Calculated properties

compound & symmetry & system & theory & remark & result \\
\hline
Ti4CN3 & P2/c & neutral Ti vacancy, site 4g at 0.25 0.37 0.49, Ti-rich & r²SCAN & - & unrelaxed defect formation energy 5.10 eV; change in net magnetisation 0.0 Bohr magnetons \\
pyrite-type PbO2 & Pa-3 & holes & r²SCAN + spin-orbit coupling & The undoped crystal's own electrons and holes change the coefficient by 10 μV/K or more up to 10²¹ per cm³ at 300 K, up to 10²¹ at 600 K and up to 10²¹ at 900 K, and the second set's often at heavier doping and lower temperature too. Those values, of which some even have their sign reversed, hang on the overlap, and on giving electrons and holes the same relaxation time. r2SCAN can close a real gap. HSE06 gives these bands no gap & Seebeck coefficient at room temperature and a carrier concentration of 1e+18 cm⁻³ 13 uV/K; Seebeck coefficient at room temperature and a carrier concentration of 1e+19 cm⁻³ 21 uV/K; Seebeck coefficient at room temperature and a carrier concentration of 1e+20 cm⁻³ 87 uV/K; Seebeck coefficient at room temperature and a carrier concentration of 1e+21 cm⁻³ 164 uV/K \\
rhombohedral Cd₄HgTe₅ & R3m, #160 & - & r²SCAN+rVV10 & - & splitting of the top two valence bands 0.00 eV \\
triclinic Cd₂Mg₄Se₅Te & P1, #1 & - & DD-r²SCANH & - & calculated E_gap 3.47 eV \\
cubic CoHfRhSc & F-43m, #216 & - & r²SCAN & - & magnetisation μ0M 0.18 T; spin polarisation P(EF) 68 % \\
Ag2SnTeS2 & Imm2 & holes & r²SCAN + spin-orbit coupling & The undoped crystal's own electrons and holes change the coefficient by 10 μV/K or more up to 10¹⁹ per cm³ at 600 K and up to 10¹⁹ at 900 K, and the second set's often at heavier doping and lower temperature too. Those values, of which some even have their sign reversed, hang on the gap, and on giving electrons and holes the same relaxation time. r2SCAN usually makes a gap too narrow. HSE06 gives these bands a gap of 0.94 eV & Seebeck coefficient at 900 K and a carrier concentration of 1e+18 cm⁻³ -106 uV/K; Seebeck coefficient at 900 K and a carrier concentration of 1e+19 cm⁻³ 204 uV/K; Seebeck coefficient at 900 K and a carrier concentration of 1e+20 cm⁻³ 263 uV/K; Seebeck coefficient at 900 K and a carrier concentration of 1e+21 cm⁻³ 113 uV/K \\
TeSe3O & P1 & - & r²SCAN+rVV10 and r²SCAN & - & square of the largest thickness-shear coupling factor k 38.3 %; largest thin-film piezoelectric coefficient e31,f 0.99 C m⁻²; maximum piezoelectric energy-harvesting figure of merit (FOM) 5.1 GPa \\
monoclinic GeNO₂ & Pm, #6 & - & r²SCAN+rVV10 & - & bulk modulus divided by modulus of rigidity 1.51; longitudinal elastic wave velocity (vl) 3.75 km/s; shear sound velocity 2.22 km/s; average acoustic velocity 2.46 km/s; ΘD 303 K; theoretical minimum κL 0.78 W/mK \\
LaCoAl11 & C2/m & - & r²SCAN & - & Al 3p PDOS per atom integrated over occupied states 2.1; normalized first moment of the occupied Al 3p projected density of states about EF -4.23 eV \\
cubic AlCoIrTi & F-43m, #216 & - & r²SCAN & - & elastic stiffness coefficient c12 158.7 GPa; elastic stiffness coefficient c44 137.0 GPa; highest spin moment of any atom 1.285 Bohr magnetons; νH 0.280; vL (polycrystal) 5.914 km/s; polycrystalline transverse sound velocity 3.268 km/s \\
CaZr4(PO4)6 & R-3 & holes & r²SCAN + spin-orbit coupling & The holes are so heavy that they may hop rather than move in bands, which the calculation assumes & max. power factor/τ (T = 300 K) 3.4 ×10¹⁰ W/(m K² s); max. power factor/τ (T = 600 K) 3.6 ×10¹⁰ W/(m K² s); max. power factor/τ (T = 900 K) 3.6 ×10¹⁰ W/(m K² s) \\
hexagonal AuPSr & P-6m2, #187 & - & HSE & doubtful: it includes the strain energy of another functional's geometry & ΔEf -0.97 eV per atom \\
monoclinic Fe₂Mn & C2/m, #12 & - & r²SCAN & - & Mn 3d PDOS per atom integrated over occupied states 5.7; normalized first moment of the occupied Mn 3d projected density of states about EF -2.78 eV; Fe 3d PDOS per atom integrated over occupied states 6.8; normalized first moment of the occupied Fe 3d projected density of states about EF -2.65 eV \\
monoclinic AsP₃Sr₆ & Cm, #8 & - & GGA-PBEsol & - & average distance d_avg from P to the 8 nearest atoms 3.185 Å; average distance d_avg from As to the 8 nearest atoms 3.210 Å \\
orthorhombic Al₄CO₄ (aluminum tetraoxycarbide) & Cmc2₁, #36 & missing Al atom, 8b position, fractional coordinates 0.23, 0.34, 0.79, optimal growth conditions for forming the defect & r²SCAN with HSE06 band edges & further charges may be stable & defect formation enthalpy with the Fermi energy at midgap 8.24 eV \\
monoclinic Cl₂N₃Ru & C2/m, #12 & - & r²SCAN+rVV10 & - & maximum zone-center phonon frequency without the nonanalytic correction 2274 cm^-1; wavenumber of the most intense Raman band in the 120–400 cm⁻¹ region 133 cm^-1; differential Raman cross-section per unit volume of the most intense peak between 120 and 400 cm⁻¹ 706.1 10⁻⁹ per cm and steradian; fraction of the full spectrum's integrated Raman intensity due to the strongest line from 120 to 400 cm⁻¹ 21 %; combined scattering efficiency of all Raman peaks from 120 to 400 cm⁻¹ (longitudinal optical phonons omitted) 1246.2 10⁻⁹ per cm and steradian \\